First-principles data

KAgZn3O4 (Cm, #8) by LDA → E_form -1.32 eV/atom
Cs2RbMo3F12 (R-3m, #166) by r2SCAN+U → E_form -2.92 eV/atom
Sc3Tl2InTe6 (C2/m, #12) by BEEF-vdW → E_form -0.91 eV/atom
Zr2Rh6B (Fm-3m, #225) by r2SCAN → E_form -0.88 eV/atom